crystal & symmetry & functional & result \\
\hline
AgNiAuF₆ & P3̄1c, trigonal & r2SCAN+U & mean Bader charge (Ag) 0.96 e; mean Bader charge (Ni) 1.49 e; mean Bader charge (Au) 1.50 e; mean Bader charge (F) -0.66 e \\
SnIr₃Te₅ & P2/m, monoclinic & r2SCAN & mean Bader charge (Sn) 0.75 e; mean Bader charge (Ir) -0.54 e; mean Bader charge (Te) 0.18 e \\
La₄MgAg₅ & P4/mmm, tetragonal & r2SCAN & mean Bader charge (La) 1.28 e; mean Bader charge (Mg) 1.43 e; mean Bader charge (Ag) -1.31 e \\
Cu₂NiF₉ & C2, monoclinic & r2SCAN+U & mean Bader charge (Cu) 1.83 e; mean Bader charge (Ni) 1.95 e; mean Bader charge (F) -0.62 e \\
U₂PH₂S & P3̄m1, trigonal & r2SCAN & mean Bader charge (U) 1.87 e; mean Bader charge (P) -1.39 e; mean Bader charge (H) -0.56 e; mean Bader charge (S) -1.24 e \\
ZrNbRu₂ & P4/mmm, tetragonal & r2SCAN & mean Bader charge (Zr) 1.52 e; mean Bader charge (Nb) 1.16 e; mean Bader charge (Ru) -1.34 e \\
Li₂MnCl₅ & Cm, monoclinic & r2SCAN+U & mean Bader charge (Li) 0.91 e; mean Bader charge (Mn) 1.58 e; mean Bader charge (Cl) -0.68 e \\
YAu₈Zn₄ & I4/mmm, tetragonal & r2SCAN & mean Bader charge (Y) 1.92 e; mean Bader charge (Au) -0.51 e; mean Bader charge (Zn) 0.54 e \\